Calculated properties

crystal & space group & method & result \\
\hline
Hf2Ti3CN4 & R3m & PBE & volume of the unit cell (hexagonal axes) 318.4 Å³; number of atoms in the cell 30; volume per atom 10.61 Å³ \\
TlTe & I4/mcm & r2SCAN+rVV10 & volume of the unit cell 1043 Å³; number of atoms in the cell 32 \\
CsLuO2 & P63/mmc & PBEsol & volume of the unit cell 138.3 Å³; number of formula units Z 2; volume per atom 17.28 Å³ \\
SrBi2O4 & R-3m & rev-vdW-DF2 & volume of the unit cell (hexagonal axes, Z = 3) 422.4 Å³ \\
hexagonal Nd$_{3}$Ga$_{3}$Ge$_{2}$O$_{10}$S$_{3}$ & P$\bar{6}$2c, No. 190 & optB88-vdW & volume of the unit cell 653.9 Å³; number of atoms in the cell 42; volume per atom 15.57 Å³ \\
monoclinic double perovskite Sr$_{2}$YNbO$_{6}$ & - & PBE0 & volume of the unit cell (Z = 2) 279.8 Å³ \\
L12 Pt$_{3}$Ge & Pm$\bar{3}$m, No. 221 & r2SCAN & volume of the unit cell 61.00 Å³; number of atoms in the cell 4 \\
rhombohedral Ca$_{2}$N & R$\bar{3}$m, No. 166 & r2SCAN & volume of the unit cell (hexagonal axes, Z = 3) 216.8 Å³ \\